{"formula": "KNaPH", "sg": "No. 156", "xc": "r2SCAN meta-GGA", "lattice constant a [Å]": 4.961, "lattice constant c [Å]": 4.314, "density [g/cm³]": 1.699, "mean distance to the nearest neighbour [Å]": 2.175}
{"formula": "Hf2ScN", "sg": "P63/mmc", "xc": "MACE-MPA-0 (machine-learned potential)", "remark": "without LO-TO splitting", "highest zone-center phonon [cm-1]": 431}
{"formula": "VMo4Si3", "case": "thin film exposing the (101) face, thickness t ≈ 11 Å (ordered-cell indices), W substitution at the outermost Mo sites", "xc": "DFT (PBEsol)", "work function [eV]": 4.54}
{"formula": "Ba2GeSe2S2", "sg": "No. 11", "xc": "r²SCAN+rVV10", "shear modulus [GPa]": 18.1, "Young's modulus [GPa]": 46.1, "Poisson ratio": 0.28, "density [g/cm³]": 4.66, "hydrostatic bulk modulus [GPa]": 33.7, "universal anisotropy index": 1.1}
{"formula": "K3HF2", "sg": "No. 71", "xc": "HSE06 hybrid DFT", "computed least direct gap [eV]": 5.95, "computed band gap with spin-orbit coupling [eV]": 5.37}
{"formula": "NaSmTe2", "sg": "No. 166", "case": "neutral V_Sm defect, in the samarium-rich limit", "xc": "r²SCAN+rVV10", "unrelaxed formation energy [eV]": 7.70}
{"formula": "YbSe2", "sg": "No. 129", "xc": "r2SCAN meta-GGA", "daylight through a 10 nm film [%]": 78, "width of hyperbolic range [eV]": 1.71, "mean interband ε2 from 800 to 2500 nm": 18}
{"formula": "TaNi6Cd", "sg": "No. 123", "xc": "DFT (PBEsol)", "formation energy [eV/atom]": -0.19}
{"formula": "FeGa2S4", "sg": "P-3m1", "xc": "r²SCAN+rVV10", "distance to the next valence band of its spin [eV]": 0.00}
{"formula": "Na4CdSi2Se6", "sg": "C2", "xc": "r²SCAN shifted to the HSE06 gap", "refractive index at 589 nm (at 29° from a)": 2.33, "refractive index at 589 nm (at 12° from c)": 2.41, "refractive index at 589 nm (along b)": 2.47}
{"formula": "LaGeSbO6", "sg": "No. 149", "xc": "r2SCAN meta-GGA", "electrons per atom (filled shells, Ge 4p)": 0.9, "band centre from the valence band top (filled shells, Ge 4p) [eV]": -3.86, "electrons per atom (filled shells, Sb 5s)": 0.7, "band centre from the valence band top (filled shells, Sb 5s) [eV]": -7.30, "electrons per atom (filled shells, Sb 5p)": 1.1, "band centre from the valence band top (filled shells, Sb 5p) [eV]": -3.97}
{"formula": "rock salt columbium carbide", "sg": "No. 225", "xc": "DFT-LDA", "density of states within about 0.2 eV of the Fermi level [states/eV per atom]": 0.363, "mean Fermi velocity [10⁵ m/s]": 8.088}
{"formula": "Cs2BaCd2O4", "sg": "C2/m", "xc": "r2SCAN meta-GGA", "field gradient Vzz (Cs) [×10²¹ V/m²]": -12.2, "field gradient's asymmetry (Cs)": 0.96, "quadrupole coupling size (Cs) [MHz]": 1.01, "highest NQR line (Cs) [MHz]": 0.196, "field gradient Vzz (Ba) [×10²¹ V/m²]": 14.6, "field gradient's asymmetry (Ba)": 0.34}
{"formula": "ScHfAu4", "sg": "No. 123", "xc": "Meep, on r²SCAN", "wire-grid extinction ratio at 248 nm [dB]": 39.0, "wire-grid transmittance at 248 nm [%]": 42}
{"formula": "Sc2Ni4AlSi3", "sg": "No. 115", "xc": "r2SCAN meta-GGA", "nearest neighbours (Ni–Si) [Å]": 2.20, "nearest neighbours (Ni–Al) [Å]": 2.33, "nearest neighbours (Sc–Ni) [Å]": 2.90}
{"formula": "rhombohedral C3S", "sg": "No. 160", "case": "positive charge carriers (holes)", "xc": "r²SCAN + spin-orbit coupling", "Seebeck coefficient at 600 K (doping 1e+18 per cm³) [μV/K]": 754, "Seebeck coefficient at 600 K (doping 1e+19 per cm³) [μV/K]": 555, "Seebeck coefficient at 600 K (doping 1e+20 per cm³) [μV/K]": 357, "Seebeck coefficient at 600 K (doping 1e+21 per cm³) [μV/K]": 164}
{"formula": "AgNiF6", "sg": "No. 148", "xc": "r²SCAN+U", "bulk modulus [GPa]": 37}
{"formula": "YPaN2Te", "sg": "No. 107", "xc": "HSE06 hybrid DFT", "computed band gap [eV]": 1.91}
{"formula": "Mn2(PO4)Cl", "sg": "No. 33", "xc": "r²SCAN+U and HSE06", "remark": "signs depend on the cell's orientation", "piezoelectric strain coefficient (d15) [pC/N]": -7.6, "piezoelectric strain coefficient (d24) [pC/N]": -13.3, "piezoelectric strain coefficient (d31) [pC/N]": -3.9, "piezoelectric strain coefficient (d32) [pC/N]": -3.9, "piezoelectric strain coefficient (d33) [pC/N]": 6.2}
{"formula": "Hg2Tl7", "sg": "No. 164", "xc": "r2SCAN meta-GGA", "plasma frequency [eV]": 5.61, "rms Fermi velocity [×10⁵ m/s]": 9.35, "resistivity times mean free path [×10⁻¹⁶ Ω m²]": 15.4, "lowest plasma frequency [eV]": 5.48, "highest plasma frequency [eV]": 5.67, "resistivity times mean free path along best axis [×10⁻¹⁶ Ω m²]": 15.1}
{"formula": "NaCuThSe3", "sg": "No. 63", "xc": "r²SCAN+rVV10", "electron effective mass [m_e]": 1.10}
{"formula": "CuAuF5", "sg": "No. 15", "xc": "r²SCAN+U+rVV10", "magnetic moment [μB/atom]": 0.00}
{"formula": "Zr6FeZn5", "sg": "Immm", "xc": "r2SCAN meta-GGA", "remark": "metallic, and in good metals electrons carry most of the heat", "bulk over shear modulus": 2.56, "longitudinal sound speed [km/s]": 4.89, "transverse sound speed [km/s]": 2.48, "mean sound speed [km/s]": 2.78, "Debye temperature [K]": 315, "minimum lattice thermal conductivity [W/(m K)]": 0.79}
{"formula": "Ag2In2Te3S", "sg": "No. 5", "case": "positive charge carriers (holes)", "xc": "r²SCAN + spin-orbit coupling", "remark": "The undoped crystal's own electrons and holes change the coefficient by 10 μV/K or more up to 10¹⁸ per cm³ at 600 K and up to 10¹⁹ at 900 K, and the second set's often at heavier doping and lower temperature too. Those values, of which some even have their sign reversed, hang on the gap, and on giving electrons and holes the same relaxation time. r2SCAN usually makes a gap too narrow. HSE06 gives these bands a gap of 0.94 eV", "Seebeck coefficient at 900 K (doping 1e+18 per cm³) [μV/K]": -59, "Seebeck coefficient at 900 K (doping 1e+19 per cm³) [μV/K]": 412, "Seebeck coefficient at 900 K (doping 1e+20 per cm³) [μV/K]": 262, "Seebeck coefficient at 900 K (doping 1e+21 per cm³) [μV/K]": 113}